Calculated properties

r2SCAN+U predicts that NbVO5 in P2_1/c has a mass per unit volume of 3.27 g/cc and an energy relative to the most stable decomposition products of -34 meV/atom.

r2SCAN meta-GGA gives a-Fe79Cr8B13 (remark: a learned potential made the glass) a mass density ρm of 7.359 g/cc, a CN_avg of 12.445, a mean bond distance of 2.523 Å and a formation energy relative to the pure elements of 0.107 eV/atom.

HSE06 hybrid DFT gives PbMg4S3Se2 in Imm2 a mass per unit volume of 3.517 g/cc, a nearest-neighbor distance averaged over all atoms of 2.529 Å, a lattice parameter along the a axis of 4.154 Å, a cell parameter along the b axis of 4.208 Å, a unit-cell edge length c of 30.18 Å and an avg. NN distance at the Mg site (4 neighbors) of 2.512 Å.

r2SCAN meta-GGA gives CaAsP2 in P-1 a mass per unit volume of 3.45 g/cc, an energy relative to the most stable decomposition products of 39 meV/atom, an E_coh of 3.62 eV/atom and a D(EF) of 0.02 per eV per atom.

r2SCAN meta-GGA gives La3AlTiS7 in P6_3 a mass per unit volume of 4.27 g/cc, an energy relative to the most stable decomposition products of 0 meV/atom and an E_coh of 5.53 eV/atom.

r2SCAN+rVV10 predicts that CuTi2SbO6 in P-1 has a mass per unit volume of 4.82 g/cc, an energy relative to the most stable decomposition products of 92 meV/atom and an E_coh of 5.79 eV/atom.

r2SCAN meta-GGA gives Sc3In2Ga in P4/mmm a mass per unit volume of 5.71 g/cc, an energy relative to the most stable decomposition products of 19 meV/atom, an E_coh of 3.87 eV/atom and a D(EF) of 0.56 per eV per atom.

r2SCAN meta-GGA gives PbSi3Ge8 in P1 a mass per unit volume of 5.192 g/cc, a nearest-neighbor distance averaged over all atoms of 2.430 Å, a lattice parameter along the a axis of 6.989 Å, a cell parameter along the b axis of 6.990 Å, a unit-cell edge length c of 6.991 Å and a mean interatomic distance between lead and its 4 nearest neighbouring atoms of 2.660 Å.

r2SCAN meta-GGA gives LiZn2GaSe4 in I-42m a mass per unit volume of 4.74 g/cc, an energy relative to the most stable decomposition products of 2 meV/atom and an E_coh of 3.14 eV/atom.

r2SCAN meta-GGA gives LaCeSn6 in Fm-3m a mass per unit volume of 7.62 g/cc, an energy relative to the most stable decomposition products of 9 meV/atom, an E_coh of 3.97 eV/atom and a D(EF) of 0.72 per eV per atom.

r2SCAN meta-GGA predicts that SrBi2Te4 in R-3m has a mass per unit volume of 6.52 g/cc, an energy relative to the most stable decomposition products of 38 meV/atom and an E_coh of 2.94 eV/atom.

r2SCAN+rVV10 predicts that melt-quenched amorphous Ge42Se30S28 (remark: a learned potential made the glass) has a dens. of 3.94 g/cc.

r2SCAN meta-GGA gives PdIBr in P4_2/n a mass per unit volume of 4.69 g/cc, an energy relative to the most stable decomposition products of 41 meV/atom and an E_coh of 2.56 eV/atom.

r2SCAN meta-GGA predicts that Sc3Zr3RuBi2 in P-62m has a mass per unit volume of 7.40 g/cc.

DFT (PBEsol) gives Pt3Sn in Fm-3m a mass per unit volume of 17.95 g/cc, a nearest-neighbor distance averaged over all atoms of 2.765 Å, a lattice parameter along the a axis of 6.386 Å and an avg. NN distance at the Pt site (8 neighbors) of 2.765 Å.

r2SCAN meta-GGA predicts that HfAl3C3 in P6_3/mmc has a mass per unit volume of 6.10 g/cc, an energy relative to the most stable decomposition products of 46 meV/atom, an E_coh of 6.14 eV/atom and a D(EF) of 0.12 per eV per atom.

r2SCAN meta-GGA gives CaRh4P3 in P4/mmm a mass per unit volume of 7.56 g/cc, an energy relative to the most stable decomposition products of 5 meV/atom, an E_coh of 5.25 eV/atom and a D(EF) of 0.35 per eV per atom.

As measured, CS2 (Cmce) has a density of 1.554 g/cm³. r2SCAN+D3(BJ) gives CS2 in Pbcn a mass per unit volume of 1.599 g/cc, a nearest-neighbor distance averaged over all atoms of 1.551 Å, a lattice parameter along the a axis of 5.873 Å, a cell parameter along the b axis of 7.693 Å, a unit-cell edge length c of 6.998 Å and a mean first-shell distance ⟨R⟩ for the S site of 1.551 Å.

r2SCAN meta-GGA predicts that CuWN2 in P6_3/mmc has a mass per unit volume of 10.08 g/cc and an energy relative to the most stable decomposition products of 141 meV/atom.

r2SCAN meta-GGA predicts that Ca2Zr3O8 in C2/m has a mass per unit volume of 4.30 g/cc, an energy relative to the most stable decomposition products of 59 meV/atom and an E_coh of 6.95 eV/atom.

r2SCAN+rVV10 gives Bi2InTe3 in P-3m1 a mass per unit volume of 7.19 g/cc, an energy relative to the most stable decomposition products of 4 meV/atom, an E_coh of 2.84 eV/atom and a D(EF) of 0.01 per eV per atom.

r2SCAN+rVV10 gives WSi2N4 in P6_3/mmc a mass per unit volume of 6.89 g/cc, an energy relative to the most stable decomposition products of -78 meV/atom and an E_coh of 6.48 eV/atom.

r2SCAN meta-GGA gives In3Hf4O12 in R3 a mass per unit volume of 8.86 g/cc, an energy relative to the most stable decomposition products of 126 meV/atom, an E_coh of 6.44 eV/atom and a D(EF) of 0.22 per eV per atom.

r2SCAN meta-GGA predicts that La2MoO6 in P2_1/c has a mass per unit volume of 6.83 g/cc, an energy relative to the most stable decomposition products of 102 meV/atom and an E_coh of 6.47 eV/atom.